DFT results

[r2SCAN] BiSn2Ga2 in P4/mbm: conventional cell volume (10 atoms) = 250.6 Å³